First-principles data

compound; symmetry; functional; result
Ag3Ni2Y3; P-62m; SevenNet-0 (machine-learned potential); "unit cell volume (8 atoms) 164.0 Å³; volume per atom 20.51 Å³"
RuZrCu2O6; C2/m; r2SCAN; "volume of the conventional unit cell 492.8 Å³; number of atoms in the cell 40; volume per atom 12.32 Å³"
barium fluorotitanate; Fm-3m; revTPSS; cell volume V (32 atoms) 723.2 Å³
SnInBaH; P3m1; HSE06; "unit cell volume (Z = 1) 106.9 Å³; volume per atom 26.74 Å³"